First-principles data

| formula | symmetry | functional | remark | result |
|---|---|---|---|---|
| CaBaSiO4 | No. 11 | DFT (r2SCAN) | - | modulus of rigidity 25.9 GPa; Young's modulus 69.1 GPa; transverse contraction ratio 0.33; D_calc 4.23 g/cm3; bulk modulus (K) 62.9 GPa; elastic anisotropy (universal index) 3.7 |
| NiCu3Ca4Si8 | No. 12 | DFT (PBEsol) | - | enthalpy of formation -0.4 eV/atom |
| cubic CuI(110)/ZnSnAs2(110) heterostructure | - | r2SCAN+rVV10 | not checked against measurements | hole barrier from CuI into ZnSnAs2 0.16 eV; electron barrier from ZnSnAs2 into CuI 1.42 eV |
| Mn6MgAs4 | No. 187 | DFT (r2SCAN) | - | C11 135 GPa; C12 31.2 GPa; C13 35.1 GPa; C33 120 GPa; C44 27.8 GPa |